With r2SCAN, we obtain for O5 Se1 Sr2 (I4mm, tetragonal) a strongest infrared line of 493 cm-1, a strongest infrared line's intensity of 1265 km/mol, a total infrared intensity of 3408 km/mol and a highest polar longitudinal frequency of 881 cm-1. With r2SCAN+U and HSE06, we obtain for Bi1 F5 Ni1 (C2/c, monoclinic) a strongest infrared line of 412 cm-1, a strongest infrared line's intensity of 895 km/mol, a total infrared intensity of 2444 km/mol and a highest polar longitudinal frequency of 582 cm-1. With r2SCAN+U and HSE06, we obtain for S8 V9 (P1, triclinic) a strongest infrared line of 116 cm-1, a strongest infrared line's intensity of 423 km/mol, a total infrared intensity of 5164 km/mol and a highest polar longitudinal frequency of 392 cm-1. Calculations on AgIn(SeO4)2 (C2/m) with r2SCAN yield a strongest infrared line of 784 cm-1, a strongest infrared line's intensity of 1734 km/mol, a total infrared intensity of 5682 km/mol and a highest polar longitudinal frequency of 960 cm-1.